First-principles data

Compound	Space group	Functional	Result
Ba2CuPdSn6	Amm2	r2SCAN	volume of the unit cell 542.4 Å³; number of atoms in the cell 20
Ca2Pt2In	C2/c	MACE-MPA-0 (machine-learned potential)	volume of the conventional unit cell (20 atoms) 463.9 Å³
Ni5Pt2O10	C2/m	r2SCAN+U	cell volume V (Z = 2) 369.2 Å³
Cu2InGaSe4	I-4	r2SCAN	cell volume V 402.9 Å³; number of formula units Z 2; volume per atom 25.18 Å³
GaAl3N2Sb2	Cmm2	PET-OMat-S (machine-learned potential)	cell volume 307.7 Å³; number of atoms in the cell 16; volume per atom 19.23 Å³
K2Mo2O7	P-1	HSEsol	unit cell volume 344.3 Å³; number of atoms in the cell 22
yttrium disilicide	P6/mmm	MACE-MPA-0 (machine-learned potential)	unit-cell volume (3 atoms) 57.96 Å³
Si4Ge3Sn	R3m	rev-vdW-DF2	volume of the conventional unit cell (hexagonal axes, 24 atoms) 562.7 Å³; volume per atom 23.45 Å³
TaNbV2C3	R3m	HSE06	cell volume V (hexagonal axes, Z = 3) 228.5 Å³
TiNb2	P-3m1	PBEsol	volume of the unit cell 51.44 Å³; number of atoms in the cell 3
TaZnAl2	I-4m2	LAK	unit cell volume (8 atoms) 127.2 Å³
Ta2Li	P21/m	PBEsol	cell volume (6 atoms) 104.3 Å³